## GeHfN2O (Cm)
LAK results
unit cell volume: 178.3 Å³
number of atoms in the cell: 10
volume per atom: 17.83 Å³

## VAgZn2 (No. 123)
AM05 results
unit cell volume (Z = 1): 56.67 Å³

## CeNiF6 (No. 148)
r2SCAN+U results
unit cell volume (hexagonal axes): 361.0 Å³
number of formula units Z: 3

## Cu6PtO8 (No. 12)
r2SCAN results
unit cell volume (Z = 2): 336.3 Å³

## Mn2TiGe (No. 225)
r2SCAN results
unit cell volume (16 atoms): 224.2 Å³
volume per atom: 14.01 Å³

## SnSiGe3 (C2/m)
PBEsol results
unit cell volume: 485.5 Å³
number of atoms in the cell: 20
volume per atom: 24.28 Å³

## BaI2O6 (No. 15)
r2SCAN+D3(BJ)-ATM results
unit cell volume (Z = 4): 656.2 Å³
volume per atom: 18.23 Å³

## Ni2SnO4 (No. 227)
r2SCAN results
remark: not the ground state
unit cell volume (Z = 8): 620.3 Å³

## GdMgPb (No. 139)
r2SCAN results
unit cell volume (12 atoms): 322.7 Å³

## YAg3Se3 (No. 1)
r2SCAN+rVV10 results
unit cell volume (Z = 2): 320.2 Å³
volume per atom: 22.87 Å³

## Zn3Ta2N3 (No. 166)
r2SCAN results
unit cell volume (hexagonal axes, 24 atoms): 301.9 Å³

## Ba5Au2O8 (No. 139)
PBEsol results
unit cell volume (30 atoms): 516.6 Å³

## InI (No. 194)
PBE results
unit cell volume: 215.6 Å³
number of formula units Z: 2

## CaLaAg4 (No. 44)
PBEsol results
unit cell volume (Z = 2): 274.6 Å³

## beta-KSiH3
r2SCAN results
unit cell volume (20 atoms): 319.6 Å³

## Cu2InScO4 (No. 164)
PBEsol results
unit cell volume (Z = 1): 105.0 Å³

## Co2TeO6 (No. 18)
r2SCAN results
unit cell volume (18 atoms): 179.6 Å³

## CsRbCaFI3 (No. 44)
PET-MAD-S 1.6 (machine-learned potential) results
unit cell volume (14 atoms): 559.6 Å³

## Sc2InN (Cmcm)
r2SCAN results
unit cell volume (Z = 4): 269.6 Å³

## YAgO2 (No. 194)
PBEsol results
unit cell volume: 129.1 Å³
number of atoms in the cell: 8

## Ca2ZnSn (Fm-3m)
PET-OMat-S (machine-learned potential) results
unit cell volume (16 atoms): 433.3 Å³
volume per atom: 27.08 Å³

## C10H8ClN3 (No. 2)
r2SCAN+D3(BJ) results
unit cell volume (Z = 2): 442.7 Å³

## Zr8CuNiGa2 (No. 89)
PBEsol results
unit cell volume (12 atoms): 226.9 Å³

## CdVO3 (No. 167)
r2SCAN results
unit cell volume (hexagonal axes): 318.0 Å³
number of formula units Z: 6

## CaInO2Cl (No. 12)
HSE06 results
unit cell volume: 369.3 Å³
number of atoms in the cell: 20

## CaPb3I2Br6 (No. 12)
r2SCAN+rVV10 results
unit cell volume: 895.2 Å³
number of atoms in the cell: 24

## TaPd2Au (No. 139)
PBEsol results
unit cell volume: 124.1 Å³
number of atoms in the cell: 8

## WNi3Pt4 (No. 139)
r2SCAN results
unit cell volume (16 atoms): 218.6 Å³

## Sn2GeSeTe2 (No. 164)
PET-OMAD-S (machine-learned potential) results
unit cell volume: 165.6 Å³
number of formula units Z: 1

## PdRu (No. 12)
MACE-MPA-0 (machine-learned potential) results
unit cell volume (Z = 4): 115.3 Å³

## In4Al3P7 (No. 160)
PET-MAD-S 1.6 (machine-learned potential) results
unit cell volume (hexagonal axes, Z = 3): 983.7 Å³
volume per atom: 23.42 Å³

## Ga2SeS (No. 164)
PBE+D3(BJ) results
unit cell volume: 185.3 Å³
number of formula units Z: 2